DFT results

Within DFT (r2SCAN), orthorhombic ZrTa2C3 (Immm, No. 71) is found to have an elastic constant (C11) of 579 GPa, an elastic constant (C12) of 125 GPa, an elastic constant (C13) of 205 GPa, an elastic constant (C22) of 650 GPa, an elastic constant (C23) of 125 GPa and an elastic constant (C33) of 578 GPa.
tetragonal Rb2HfBr5F (I4mm, No. 107) was studied in r2SCAN+rVV10, where its mean Bader basin volume (Rb) equals 29.7 Å³, its mean Bader basin volume (Hf) equals 11.8 Å³, its mean Bader basin volume (Br) equals 38.4 Å³ and its mean Bader basin volume (F) equals 20.9 Å³.